Calculated properties

r²SCAN run on manganese gallium nitride [#221], (310) face finished: surface energy σ = 1.34 J m-2
GGA-PBE run on SnY3 [#221], (100) face finished: surface energy σ = 0.92 J m-2
r²SCAN run on B2 MnV, (211) face finished: surface energy σ = 2.45 J m-2
PET-OMat-S (machine-learned potential) run on MnP-type NiSi [Pnma], (100) surface, 7.7 Å film finished: surface energy σ = 1.98 J m-2